Calculated properties

Formula & Space group & Theory & Result \\
\hline
Sc8CAs3Te4 & #166 & r2SCAN & elastic constant (C11) 158 GPa; elastic constant (C12) 42.1 GPa; elastic constant (C13) 51.4 GPa; elastic constant (C33) 148 GPa; elastic constant (C44) 59.7 GPa; elastic constant (C14) -11.3 GPa \\
TlZnAsO4 & P21 & r2SCAN & elastic constant (C11) 67.0 GPa; elastic constant (C12) 27.7 GPa; elastic constant (C13) 35.9 GPa; elastic constant (C22) 85.3 GPa; elastic constant (C23) 27.8 GPa; elastic constant (C33) 50.7 GPa \\
ZnAl7 & #225 & r2SCAN & elastic constant (C11) 147 GPa; elastic constant (C12) 64.5 GPa; elastic constant (C44) 48.9 GPa \\
CaY5Mg6 & #71 & r2SCAN & elastic constant (C44) 42.6 GPa; elastic constant (C55) 11.2 GPa; elastic constant (C66) 42.5 GPa \\
NbPd3Al2 & P4/mmm & r2SCAN & elastic constant (C11) 247 GPa; elastic constant (C12) 135 GPa; elastic constant (C13) 168 GPa; elastic constant (C33) 220 GPa; elastic constant (C44) 107 GPa; elastic constant (C66) 72.7 GPa \\
Sr9Ni7O21 & #167 & r²SCAN+U & elastic constant (C11) 189 GPa; elastic constant (C12) 61.7 GPa; elastic constant (C13) 73.1 GPa; elastic constant (C33) 278 GPa; elastic constant (C44) 50.3 GPa; elastic constant (C14) -0.3 GPa \\
CuSiAsS & #160 & r2SCAN & elastic constant (C11) 155 GPa; elastic constant (C12) 58.2 GPa; elastic constant (C13) 41.8 GPa; elastic constant (C33) 170 GPa; elastic constant (C44) 39.0 GPa; elastic constant (C14) -12.3 GPa \\
TaMoAs4 & Cm & r2SCAN & elastic constant (C44) 108 GPa; elastic constant (C55) 96.1 GPa; elastic constant (C66) 88.7 GPa; elastic constant (C15) -7.8 GPa; elastic constant (C25) 5.8 GPa; elastic constant (C35) 1.5 GPa \\
Zn3GeTe2F6 & C2 & r2SCAN & elastic constant (C11) 66.1 GPa; elastic constant (C12) 31.2 GPa; elastic constant (C13) 29.0 GPa; elastic constant (C22) 74.7 GPa; elastic constant (C23) 37.5 GPa; elastic constant (C33) 84.8 GPa \\
Sc4ZrCo & #12 & r2SCAN & elastic constant (C46) -6.2 GPa \\
Ba2LaCu5S6 & #12 & r2SCAN & elastic constant (C44) 28.3 GPa; elastic constant (C55) 24.3 GPa; elastic constant (C66) 41.0 GPa; elastic constant (C15) 1.3 GPa; elastic constant (C25) -7.1 GPa; elastic constant (C35) 12.4 GPa \\
double half-Heusler Ti2FeNiSb2 & - & r2SCAN & elastic constant (C11) 272 GPa; elastic constant (C12) 85.5 GPa; elastic constant (C13) 86.2 GPa; elastic constant (C33) 276 GPa; elastic constant (C44) 73.6 GPa; elastic constant (C66) 69.0 GPa \\
TmMoO4Br & #2 & r2SCAN & elastic constant (C44) 16.8 GPa; elastic constant (C55) 29.0 GPa; elastic constant (C66) 19.8 GPa; elastic constant (C14) -0.2 GPa; elastic constant (C15) 5.5 GPa; elastic constant (C16) 4.9 GPa \\
CrSnMoO6 & #102 & r²SCAN+U and HSE06 & elastic constant (C11) 293 GPa; elastic constant (C12) 197 GPa; elastic constant (C13) 163 GPa; elastic constant (C33) 454 GPa; elastic constant (C44) 118 GPa; elastic constant (C66) 217 GPa \\
cubic KCdF3 & Pm-3m & r2SCAN & elastic constant (C11) 129 GPa; elastic constant (C12) 34.2 GPa; elastic constant (C44) 14.6 GPa \\
CaRuAl11 & #12 & r2SCAN & elastic constant (C44) 50.0 GPa; elastic constant (C55) 51.6 GPa; elastic constant (C66) 52.3 GPa; elastic constant (C15) -0.8 GPa; elastic constant (C25) -9.0 GPa; elastic constant (C35) 1.3 GPa \\
Ba2CaAl2Sb4 & #12 & r²SCAN+rVV10 & elastic constant (C44) 21.3 GPa; elastic constant (C55) 21.2 GPa; elastic constant (C66) 22.2 GPa; elastic constant (C15) 1.5 GPa; elastic constant (C25) -1.7 GPa; elastic constant (C35) 3.8 GPa \\
Fe3Ir13 & #38 & r2SCAN & elastic constant (C11) 492 GPa; elastic constant (C12) 229 GPa; elastic constant (C13) 223 GPa; elastic constant (C22) 488 GPa; elastic constant (C23) 252 GPa; elastic constant (C33) 495 GPa \\
Cs2Cu2ZrTe4 & C222 & r²SCAN+rVV10 & elastic constant (C44) 18.6 GPa; elastic constant (C55) 18.3 GPa; elastic constant (C66) 18.9 GPa \\
AgCuCdSnSe4 & #82 & r²SCAN+rVV10 & elastic constant (C11) 68.3 GPa; elastic constant (C12) 50.8 GPa; elastic constant (C13) 51.7 GPa; elastic constant (C33) 76.1 GPa; elastic constant (C44) 21.3 GPa; elastic constant (C66) 25.2 GPa \\
Rh2Ge3 & #12 & r2SCAN & elastic constant (C46) -18.0 GPa \\
AsPO5 & #19 & r2SCAN & elastic constant (C11) 289 GPa; elastic constant (C12) 66.3 GPa; elastic constant (C13) 90.6 GPa; elastic constant (C22) 128 GPa; elastic constant (C23) 101 GPa; elastic constant (C33) 207 GPa \\
BaSrMg10 & Pmmm & r2SCAN & elastic constant (C44) 14.4 GPa; elastic constant (C55) 23.4 GPa; elastic constant (C66) 24.5 GPa \\
Y3Mg2RuIr2Zn & Amm2 & r2SCAN & elastic constant (C44) 41.4 GPa; elastic constant (C55) 58.0 GPa; elastic constant (C66) 52.4 GPa \\
Tm5(BO3)2F9 & #15 & r2SCAN & elastic constant (C44) 79.6 GPa; elastic constant (C55) 58.3 GPa; elastic constant (C66) 64.9 GPa; elastic constant (C15) 17.0 GPa; elastic constant (C25) -12.5 GPa; elastic constant (C35) -7.7 GPa \\
BaSrCa4 & #216 & r2SCAN & elastic constant (C11) 26.5 GPa; elastic constant (C12) 9.0 GPa; elastic constant (C44) 11.0 GPa \\
Ca4RhGa3 & #25 & r2SCAN & elastic constant (C44) 24.8 GPa; elastic constant (C55) 25.0 GPa; elastic constant (C66) 33.8 GPa \\
Ir3B2 & Imma & r2SCAN & elastic constant (C11) 512 GPa; elastic constant (C12) 185 GPa; elastic constant (C13) 226 GPa; elastic constant (C22) 574 GPa; elastic constant (C23) 178 GPa; elastic constant (C33) 574 GPa \\
PdSi2P3 & #44 & r2SCAN & elastic constant (C11) 190 GPa; elastic constant (C12) 45.0 GPa; elastic constant (C13) 76.4 GPa; elastic constant (C22) 200 GPa; elastic constant (C23) 88.2 GPa; elastic constant (C33) 173 GPa \\
FeSnF4 & P-1 & r²SCAN+U & elastic constant (C11) 73.8 GPa; elastic constant (C12) 29.8 GPa; elastic constant (C13) 32.3 GPa; elastic constant (C22) 70.3 GPa; elastic constant (C23) 24.8 GPa; elastic constant (C33) 90.3 GPa \\
Ca3RhN3 & #63 & r2SCAN & elastic constant (C11) 188 GPa; elastic constant (C12) 69.4 GPa; elastic constant (C13) 43.5 GPa; elastic constant (C22) 154 GPa; elastic constant (C23) 37.7 GPa; elastic constant (C33) 221 GPa \\
MgRh2Ga2 & #127 & r2SCAN & elastic constant (C11) 189 GPa; elastic constant (C12) 181 GPa; elastic constant (C13) 89.5 GPa; elastic constant (C33) 325 GPa; elastic constant (C44) 78.9 GPa; elastic constant (C66) 39.2 GPa \\